ZrIn3 (I4/mmm), dilute Si solute / r2SCAN (remark: it replaces In; with a chemical potential of -0.13 eV for the replaced atom) / solution enthalpy referenced to the pure solute element -0.12 eV
anti-CdI2-type ditantalum carbide, dilute solid solution of zinc / r2SCAN (remark: it replaces Ta; with a chemical potential of -0.64 eV for the replaced atom) / solution enthalpy referenced to the pure solute element 2.39 eV
L12 TiPt3, dilute solid solution of manganese / r2SCAN (remark: it replaces Ti; with a chemical potential of -3.2 eV for the replaced atom) / solution enthalpy referenced to the pure solute element -2.47 eV
BaIr2Al9 (P6/mmm, hexagonal), dilute solid solution of scandium / r2SCAN (remark: it replaces Al; with a chemical potential of -0.39 eV for the replaced atom) / solution enthalpy referenced to the pure solute element 0.16 eV